Computed values

At the r2SCAN level, VNi₂Pd (I4/mmm) shows a reflectance at a wavelength of 450 nm of 72 %, a reflectance at a wavelength of 550 nm of 69 %, a reflectance at a wavelength of 633 nm of 68 % and a reflectance at a wavelength of 650 nm of 68 %.